PtAuAl₂ [Fm3̄m]
functional: vdW-DF-cx
unit-cell volume (Z = 4): 243.2 Å³